First-principles data

formula  space group  theory  remark  result
AlTa(PO<sub>4</sub>)<sub>2</sub>(SO<sub>4</sub>)  Cc, monoclinic  HSE06 hybrid DFT  -  electronic dielectric constant 2.71; optical index n 1.65; n<sub>max</sub> − n<sub>min</sub> 0.038; R (below E<sub>g</sub>) 0.060; electronic polarizability volume 19.5 Å³ per formula unit
CsAsOF<sub>4</sub>  P2<sub>1</sub>/c, monoclinic  r2SCAN meta-GGA  -  electronic dielectric constant 2.18; lattice contribution to the static dielectric constant 2.99; optical index n 1.48; n<sub>max</sub> − n<sub>min</sub> 0.037; R (below E<sub>g</sub>) 0.037; electronic polarizability volume 7.98 Å³ per formula unit
BiAsO<sub>3</sub>  Cc, monoclinic  r2SCAN meta-GGA  -  electronic dielectric constant 4.74
Cs<sub>2</sub>PdF<sub>6</sub> (cesium palladium fluoride)  Fm-3m, cubic  r2SCAN meta-GGA  -  electronic dielectric constant 2.28; lattice contribution to the static dielectric constant 2.64; optical index n 1.51; n<sub>max</sub> − n<sub>min</sub> 0.000; R (below E<sub>g</sub>) 0.041; electronic polarizability volume 13.0 Å³ per formula unit
AgAlTeS  I2<sub>1</sub>2<sub>1</sub>2<sub>1</sub>, orthorhombic  r2SCAN and r2SCAN+rVV10  has imaginary modes  electronic dielectric constant 6.53; optical index n 2.56; n<sub>max</sub> − n<sub>min</sub> 0.073; R (below E<sub>g</sub>) 0.191; electronic polarizability volume 15.6 Å³ per formula unit; highest polar LO phonon frequency 455 cm-1
Cu<sub>2</sub>CrS<sub>4</sub> (copper chromium sulfide)  I-42m, tetragonal  r2SCAN and r2SCAN+rVV10  -  electronic dielectric constant 8.98; lattice contribution to the static dielectric constant 0.57; optical index n 3.00; n<sub>max</sub> − n<sub>min</sub> 0.534; R (below E<sub>g</sub>) 0.250; electronic polarizability volume 23.5 Å³ per formula unit
strontium tellurite  P2<sub>1</sub>/c, monoclinic  HSE06 hybrid DFT  -  electronic dielectric constant 3.32; optical index n 1.82; n<sub>max</sub> − n<sub>min</sub> 0.113; R (below E<sub>g</sub>) 0.085; electronic polarizability volume 8.94 Å³ per formula unit
CuMg(SO<sub>4</sub>)<sub>2</sub>  P2<sub>1</sub>/c, monoclinic  r2SCAN and HSE06  -  electronic dielectric constant 2.68; lattice contribution to the static dielectric constant 3.54; optical index n 1.64; n<sub>max</sub> − n<sub>min</sub> 0.079; R (below E<sub>g</sub>) 0.058; electronic polarizability volume 11.9 Å³ per formula unit